First-principles data

| Crystal | Functional | Conduction band offset (Al0.375In0.625As relative to In0.375Al0.625As0.75Sb0.25) [eV] | Valence band offset (In0.375Al0.625As0.75Sb0.25 relative to Al0.375In0.625As) [eV] | Calculated energy gap of In$_{0.375}$Al$_{0.625}$As$_{0.75}$Sb$_{0.25}$ [eV] | Calculated energy gap of Al0.375In0.625As [eV] |
|---|---|---|---|---|---|
| In0.375Al0.625As0.75Sb0.25/Al0.375In0.625As interface grown on Al0.375In0.625As(110) | HSE06 + spin-orbit coupling | -0.393 | 0.211 | 1.313 | 1.131 |